C2H9N4O4P (space group Cc) was studied in revPBE0, where its calculated energy band gap equals 7.41 eV.

Within r2SCAN, Ac1 I1 Mn1 O6 (space group P312) is found to have a mean Mn spin magnetic moment including the spin polarization it induces of 5 Bohr magnetons.

As3 Cu1 La2 Pt4 (space group P-4m2) was studied in r2SCAN, where its lightness (L*) equals 73, its CIELAB a* equals 2, its CIELAB yellow-blue coordinate b* equals 0.00 and its CIELAB chroma C* equals 2.

Ga1 In1 Se4 Zn1 (space group I-4) was studied in DD-RSH-CAM, where its calculated energy band gap equals 2.27 eV.

Within HSE06, Cr2 Cs1 O8 Sn1 (space group C2/m) is found to have a calculated energy gap for one spin direction of 4.42 eV.

Mg1 Pb4 S1 Se4 (space group I4/m) (+0.5% (001) biaxial strain) was studied in PBEsol, where its electron effective mass equals 0.19 mₑ.

the D011 nickel trialuminide(121) surface (treated as non-magnetic) was studied in r2SCAN, where its surface energy γ equals 1.51 J m-2.

rock-salt YTe (space group Fm-3m) was studied in r²SCAN+rVV10, where its first-neighbor distance r(Y–Te) equals 3.07 Å.

Within r²SCAN+rVV10 with HSE06 band edges, F substituting for Te (FTe) in Al2 Te5 (space group C2/m) (4i position, fractional coordinates 0.41, 0, 0.12) (remark: further charges may be stable) is found to have a (1+/1-) thermodynamic transition level above the valence band edge of 0.85 eV, a (1+/1-) thermodynamic transition level below the conduction band edge of 0.57 eV, a (1-/2-) thermodynamic transition level above the valence band edge of 0.99 eV, a (1-/2-) thermodynamic transition level below the conduction band edge of 0.43 eV, a (2-/3-) thermodynamic transition level above the valence band edge of 1.16 eV and a (2-/3-) thermodynamic transition level below the conduction band edge of 0.27 eV.

Within r2SCAN, Ba1 Mg1 P2 Sr1 (space group Cm) is found to have an orientationally averaged effective hole mass (harmonic average) of 0.585 mₑ, a maximum zone-centre vibrational frequency of the computational cell of 309.1 1/cm and an excess enthalpy over a mechanical mixture of Cmc21 Ba2MgP2 and Cmc21 Sr2MgP2 of 9.891 meV/atom.

Within r2SCAN, Si1 Sn1 (space group Pnnm) is found to have a cell volume per atom of 27.0 A^3/atom.

Within r²SCAN+rVV10, In1 K1 Mg1 P2 (space group C2/m) is found to have a hole effective mass along [010] of 0.60 mₑ, a mh* (12° from a) of 1.1 mₑ and a hole effective mass at 12 degrees from the direction perpendicular to the ab plane of 5.7 mₑ.

Within LDA, As4 Cd1 Ga2 Ge1 (space group I-42m) (in the CdGa2SnAs4 lattice) is found to have a lowest optical phonon frequency at Γ (imaginary shown as negative) of 64.69 1/cm.

C1 Nb6 P2 (space group P21/c) was studied in r2SCAN, where its Bader volume averaged over Nb sites equals 15.3 Å3, its Bader volume averaged over C sites equals 10.8 Å3 and its Bader volume averaged over P sites equals 17.9 Å3.

In5 Y6 Zn1 (space group Cmmm) was studied in r2SCAN, where its principal EFG component Vzz at the Zn site equals 0.20 ×10²¹ V/m², its (Vxx − Vyy)/Vzz at the Zn site equals 0.92, its Zn NQCC (absolute value) equals 0.596 MHz and its highest ν_NQR(Zn) equals 0.160 MHz.

Within HSE06, antisite Ge on the Mg sublattice (GeMg) in double perovskite La2MgGeO6 is found to have a (2+/0) thermodynamic transition level above the valence band edge of 4.27 eV, a (2+/0) thermodynamic transition level below the conduction band edge of 1.72 eV, a (0/2-) thermodynamic transition level above the valence band edge of 5.58 eV and a (0/2-) thermodynamic transition level below the conduction band edge of 0.42 eV.

Mn2 Si2 Th1 (space group I4/mmm) was studied in r2SCAN, where its unscreened Drude plasma energy equals 2.40 eV, its lowest bare plasma energy over all polarisations equals 2.12 eV, its lowest volume plasmon energy Ep equals 15.98 eV, its solar absorptance of an opaque sample equals 48 %, its visible transmittance T_vis at a film thickness of 10 nm equals 24 % and its width of the hyperbolic region equals 0.00 eV.

Within r2SCAN, ScZnGa (space group P63mc) is found to have a bulk modulus of 91 GPa.

Br1 Cd1 S2 Sb1 (space group C2/m) (calculated at 300 K) was studied in r²SCAN+rVV10, where its 50% quantile of the κL-weighted phonon frequency distribution for a 100 nm grain size equals 44 1/cm and its 90% quantile of the κL-weighted phonon frequency distribution for a 100 nm grain size equals 154 1/cm.

Within r2SCAN, In3 La3 Zn8 (space group Immm) is found to have a stiffness coefficient c11 of 130 GPa, a stiffness coefficient c12 of 55.3 GPa, a stiffness coefficient c13 of 27.1 GPa, a stiffness coefficient c22 of 87.4 GPa, a stiffness coefficient c23 of 51.7 GPa and a stiffness coefficient c33 of 124 GPa.

Within r2SCAN, Bi2InO4F (space group C2/m) is found to have a static εr of 37.1.

Ag1 Hg2 In1 Se4 (space group I-42m) was studied in r²SCAN+rVV10, where its formation energy from the elements equals -0.36 eV per atom.

As1 Co4 P3 (space group Pm) was studied in r2SCAN (remark: metallic, and in good metals electrons carry most of the heat), where its bulk-to-shear modulus ratio equals 1.75, its longitudinal speed of sound equals 6.82 km/s, its transverse acoustic velocity equals 3.89 km/s, its average speed of sound equals 4.32 km/s, its θ_Debye equals 565 K and its lower limit of lattice thermal conductivity equals 1.6 W/m·K.

Within r2SCAN, S4 Y2 Zn1 (space group Pnma) is found to have a phonon contribution to the Helmholtz free energy (T = 50 K) of 36 meV/atom, a phonon contribution to the Helmholtz free energy (T = 100 K) of 33 meV/atom, a phonon contribution to the Helmholtz free energy (T = 200 K) of 16 meV/atom, a phonon contribution to the Helmholtz free energy (T = 298 K) of -11 meV/atom, a phonon contribution to the Helmholtz free energy (T = 600 K) of -136 meV/atom and a phonon contribution to the Helmholtz free energy (T = 1000 K) of -361 meV/atom.

Conduction electrons in B2 Ir6 Sn5 (space group P-62m) was studied in r²SCAN with spin–orbit coupling (remark: The undoped crystal's own electrons and holes change the coefficient by 10 μV/K or more up to 10²¹ per cm³ at 300 K, up to 10²¹ at 600 K and up to 10²¹ at 900 K, and the second set's often at heavier doping and lower temperature too. Those values, of which some even have their sign reversed, hang on the overlap, and on giving electrons and holes the same relaxation time. r2SCAN can close a real gap. HSE06 gives these bands no gap), where its thermopower S with 1e+18 carriers/cm³ at 600 K equals 1 uV/K, its thermopower S with 1e+19 carriers/cm³ at 600 K equals 1 uV/K, its thermopower S with 1e+20 carriers/cm³ at 600 K equals 0 uV/K and its thermopower S with 1e+21 carriers/cm³ at 600 K equals 0 uV/K.

Within r2SCAN, Ir1 Ru1 Si2 Yb1 (space group I-4m2) is found to have an unscreened Drude plasma energy of 3.82 eV, a lowest bare plasma energy over all polarisations of 3.53 eV, a lowest volume plasmon energy Ep of 17.76 eV, a solar absorptance of an opaque sample of 48 %, a visible transmittance T_vis at a film thickness of 10 nm of 30 % and a width of the hyperbolic region of 0.00 eV.

Within HSE06, Ag at a substitutional site (AgC) in cubic diamond (carbon) is found to have an emission FWHM at room temperature for hole capture in charge state -1 of 0.28 eV.

Li2PtSi3 (space group P63/mmc) was studied in r2SCAN, where its formation energy from the elements equals -0.53 eV per atom.

Within r2SCAN, In2 Na1 Sb1 Te2 (space group I-4m2) is found to have a ρ of 4.644 g/cm3, an average nearest-neighbour interatomic distance of 2.867 Å, an a of 4.599 Å, a unit cell dimension c of 21.29 Å and a mean distance between the sodium site and the 4 closest atoms of 3.065 Å.

Ba3MnO5 (space group I4/mcm) was studied in r²SCAN+U, where its pressure derivative of the band gap equals -4.3 meV/GPa, its calculated hydrostatic deformation potential of the gap (dE_g/dlnV) equals 0.34 eV, its calculated change in the smallest direct energy gap per unit volumetric strain equals 0.51 eV, its d ln M/d ln V equals 0.17 and its bulk modulus B equals 78.7 GPa.

Within PBEsol, WSbO4 (space group Pnc2) (on the lattice of WBiO4) is found to have a DOS within ~0.4 eV of EF of 0.338 states/eV per atom and a maximum zone-centre vibrational frequency of the computational cell of 911.6 1/cm.

LiHf3B8 (space group P6/mmm) (spin-orbit: if heavy) was studied in the bands' velocities (r²SCAN, with PBEsol's spin-orbit correction), where its unscreened plasma frequency (r2SCAN, spin-orbit corrected where applicable) equals 3.83 eV.